Computed values

HSE06 run on Li3UN3 in P-31m, #162 finished: theoretical energy gap = 2.71 eV